- WNi3 (P63/mmc): PBEsol room-temperature resistivity 35.5 micro-ohm cm
- monoclinic ZnWO4: r2SCAN Fröhlich α (electrons) 2.65, polaron binding energy for electrons 184 meV, polaron effective mass m*_p (electron) 2.5 m0, mean longitudinal optical phonon energy 67 meV
- ThGeS (I4/mmm): r2SCAN+SOC (remark: The undoped crystal's own electrons and holes change the coefficient by 10 μV/K or more up to 10²¹ per cm³ at 300 K, up to 10²¹ at 600 K and up to 10²¹ at 900 K, and the second set's often at heavier doping and lower temperature too. Those values hang on the overlap, and on giving electrons and holes the same relaxation time. r2SCAN can close a real gap. HSE06 gives these bands no gap) a-axis electrical conductivity per relaxation time σ/τ of the undoped material at room temperature 550 ×10¹⁸ per Ω m s, a-axis electrical conductivity per relaxation time σ/τ of the undoped material at 600 K 510 ×10¹⁸ per Ω m s, a-axis electrical conductivity per relaxation time σ/τ of the undoped material at 900 K 490 ×10¹⁸ per Ω m s, intrinsic σ/τ along c at room temperature 33 ×10¹⁸ per Ω m s, intrinsic σ/τ along c at 600 K 32 ×10¹⁸ per Ω m s, intrinsic σ/τ along c at 900 K 31 ×10¹⁸ per Ω m s
- wurtz-stannite Ag2CdSiS4, diffusion of interstitial Ag, ion charge: 1, path: the easiest: r2SCAN on a learned potential's paths E_m 0.24 eV
- PdPtZn (Cmcm): r2SCAN N(E_F) with SOC 0.43 per eV per atom
- cubic BaSi2, uniaxially strained by +1% along [001]: PBEsol softest optical mode frequency at q = 0 (negative if unstable) 54.54 cm^-1
- NaHoS2 (R-3m): r2SCAN vibrational free energy F_vib at T = 50 K 33 meV/atom, vibrational free energy F_vib at T = 100 K 30 meV/atom, vibrational free energy F_vib at T = 200 K 12 meV/atom, vibrational free energy F_vib at T = 298 K -16 meV/atom, vibrational free energy F_vib at T = 600 K -144 meV/atom, vibrational free energy F_vib at T = 1000 K -374 meV/atom
- ZrIr6Al5 (Cmmm): r2SCAN L* value 74, CIELAB a* 3, b* 4, CIE 1976 a,b chroma 5
- BaAgIn2Sn (I4mm): r2SCAN volume per atom 28.5 Å3/atom
- wurtzite ZnTe (P63mc), Cu on Zn's site, in the growth that favours it most: r2SCAN+rVV10 with HSE06 band edges charge-state 0 formation energy (E_F at the VB maximum) 0.72 eV, charge-state -1 formation energy (E_F at the VB maximum) 0.88 eV
- ErMoO4Cl (C2/m): r2SCAN Er 5d PDOS per atom integrated over occupied states 1.2, VBM-referenced center of mass of the occupied Er 5d partial DOS -3.27 eV, Mo 4d PDOS per atom integrated over occupied states 3.4, VBM-referenced center of mass of the occupied Mo 4d partial DOS -4.69 eV, O 2p PDOS per atom integrated over occupied states 4.7, VBM-referenced center of mass of the occupied O 2p partial DOS -3.00 eV
- Ac3AuO6 (P2/m): r2SCAN elastic constant C46 -1.6 GPa